Compound, Space group, Functional, Result
Ni2NBr, "P3m1, trigonal", PBEsol, unit cell volume 55.12 Å³; number of atoms in the cell 4
zinc-blende indium antimonide, -, r2SCAN, unit-cell volume (Z = 4) 281.8 Å³
W4MoCAs4, P3m1, PBE, volume of the unit cell 150.7 Å³; number of atoms in the cell 10
Mg5Pd6Zn, Immm, r2SCAN, conventional cell volume 367.7 Å³; number of atoms in the cell 24
Sc4ZnAuAg6, "I4mm, tetragonal", r2SCAN, volume of the conventional unit cell 439.1 Å³; number of formula units Z 2
tetragonal thallium monosulfide, "I4/mcm, tetragonal", rev-vdW-DF2, conventional cell volume (16 atoms) 420.3 Å³
Y3IrO, "Cmcm, orthorhombic", r2SCAN, volume of the conventional unit cell 406.4 Å³; number of atoms in the cell 20
WTi3Si3Ge, "Pm, monoclinic", PBE, unit cell volume 121.9 Å³; number of atoms in the cell 8
Cs4HfPbCl12, R-3m, PBE, conventional cell volume (hexagonal axes) 1861 Å³; number of formula units Z 3
CsCdSb, P4/nmm, HSEsol, cell volume V 212.6 Å³; number of atoms in the cell 6; volume per atom 35.44 Å³
Zn3Al2S6, Cm, r2SCAN, cell volume (22 atoms) 454.3 Å³; volume per atom 20.65 Å³
MoTiN2, "R3m, rhombohedral", PBEsol, volume of the conventional unit cell (hexagonal axes) 141.2 Å³; number of formula units Z 3